At the PET-MAD-S 1.6 (machine-learned potential) level, LiHg2AlSe4 (I-4) shows a volume of the conventional unit cell of 417.6 Å³ and a number of atoms in the cell of 16.